| compound | symmetry | functional | compressive thermal stress along a per unit temperature rise in a fixed cell at 300 K [MPa/K] | temperature derivative of thermal pressure in the b direction at 300 K [MPa/K] | thermal pressure coefficient along the c axis at 300 K [MPa/K] |
|---|---|---|---|---|---|
| orthorhombic Al$_{2}$N$_{4}$Sr$_{3}$ | Pnna | DFT (r2SCAN) | 2.5 | 2.0 | 2.8 |
| wurtzite indium arsenide | P6$_{3}$mc | r2SCAN+rVV10 | 0.86 | 0.86 | 0.92 |
| spherocobaltite (cobalt carbonate) | - | r2SCAN+U | 3.4 | 3.4 | 4.0 |
| rhombohedral BiO$_{3}$Y | R3c | DFT (r2SCAN) | 0.05 | 0.05 | 0.50 |
| W2SeS3 | P-6m2 | r2SCAN+rVV10 | 1.8 | 1.8 | 0.57 |